Calculated properties

| formula | functional | remark | metal gate effective work function [eV] |
|---|---|---|---|
| film of Ni on amorphous HfO2 | r²SCAN | a learned potential made the glass; this method failed a lab check: effective work function on HfO₂ | 4.213 |
| Ti3Sn on amorphous ZrO2 | r²SCAN | a learned potential made the glass; this method failed a lab check: effective work function on HfO₂ | 3.82 |
| film of crystalline Ta3Pt on amorphous Al2O3, with 4.5 interfacial O atoms per nm² | r²SCAN | a learned potential made the glass; this method failed its lab check | 4.246 |
| crystalline Ta3Ti on amorphous Al2O3 with 4.5 O/nm² between them | r²SCAN | a learned potential made the glass; this method failed its lab check | 3.867 |
| film of crystalline HfTaC2 on amorphous Al2O3 | r²SCAN | a learned potential made the glass; this method failed its lab check | 3.579 |
| film of crystalline NbN on amorphous HfO2 | r²SCAN | a learned potential made the glass; this method failed its lab check | 3.631 |
| film of Bi3Fe on amorphous HfO2 | r²SCAN | a learned potential made the glass; this method failed a lab check: effective work function on HfO₂ | 4.366 |
| crystalline NbTaN2 on amorphous Al2O3 | r²SCAN | a learned potential made the glass; this method failed its lab check | 4.784 |